Simulation summary

Q: What does PBE0 give for CsSbF₆ (No. 166)?
A: The unit-cell volume (hexagonal axes, 24 atoms) is 501.4 Å³ and the volume per atom is 20.89 Å³.

Task: estimate the DFT (PBEsol) result for SrTi₂HfO₆ (No. 155).
Answer: unit-cell volume (hexagonal axes, Z = 3) 343.1 Å³